First-principles data

With AM05, we obtain for gahnite (Al2ZnO4) a volume of the unit cell (56 atoms) of 531.4 Å³. With DFT-HSE06, we obtain for TaNb2Bi3 in I41md a conventional cell volume (Z = 4) of 539.3 Å³ and a volume per atom of 22.47 Å³. With DFT-PBEsol, we obtain for TcRb2F6 in P-3m1 a conventional cell volume of 145.2 Å³ and a number of atoms in the cell of 9. Calculations on Ge2CO2 in I-4m2 with MACE-MPA-0+D3(BJ) (machine-learned potential) yield a unit-cell volume (10 atoms) of 124.4 Å³ and a volume per atom of 12.44 Å³. With DFT-r2SCAN, we obtain for AuNaTe in P6_3mc (remark: doubtful: this method may have relaxed the cell to another structure than the given one) a conventional cell volume (Z = 2) of 159.6 Å³ and a volume per atom of 26.59 Å³. Calculations on Hg5RbCl11 in C2/m with r²SCAN+rVV10 yield a volume of the conventional unit cell (Z = 2) of 918.3 Å³. Calculations on InKBr2 in Pnma with r²SCAN+rVV10 yield a unit cell volume (16 atoms) of 525.1 Å³. Calculations on VZr3B4 in Pm with DFT-PBE yield a volume of the unit cell of 99.95 Å³ and a number of formula units Z of 1. With DFT-PBEsol, we obtain for Ta3N in P-6m2 a volume of the conventional unit cell of 58.01 Å³ and a number of atoms in the cell of 4. With DFT-PBEsol, we obtain for cubic antiperovskite Ca3GeO in Pm-3m a volume of the unit cell (Z = 1) of 101.8 Å³. With DFT-PBEsol, we obtain for IrTi2Ge5 in C222 a unit cell volume of 243.4 Å³ and a number of atoms in the cell of 16. Calculations on BSi2As in I-42d with DFT (LDA) yield a unit cell volume (Z = 4) of 253.5 Å³.